Within optB86b-vdW, Ag3Ru3W2 (#38) is found to have a conventional cell volume of 244.7 Å³ and a number of formula units Z of 2.
Mg2Zn3CdSe2Te4 (C2) was studied in r2SCAN, where its conventional cell volume (24 atoms) equals 696.2 Å³.